First-principles data

PBEsol+DMFT run on PdV₂S₂Se₄ (C2/m) finished: electronic heat capacity coefficient γ = 7.110 mJ/(mol K²)
PBEsol+DMFT run on RuPt (P4/mmm), +4.5% shear strain between [100] and [001] finished: electronic heat capacity coefficient γ = 7.728 mJ/(mol K²)
PBEsol+DMFT run on Ti₃MoAl₂ (P4/mmm) finished: electronic heat capacity coefficient γ = 9.738 mJ/(mol K²)
r2SCAN run on KLiTmF₅ (P2₁/c) finished: isochoric heat capacity (50 K) = 31.2 J/(mol K), isochoric heat capacity (100 K) = 83.2 J/(mol K), isochoric heat capacity (200 K) = 145.6 J/(mol K), isochoric heat capacity (298 K) = 170.4 J/(mol K), isochoric heat capacity (600 K) = 191.2 J/(mol K), isochoric heat capacity (1000 K) = 196.8 J/(mol K)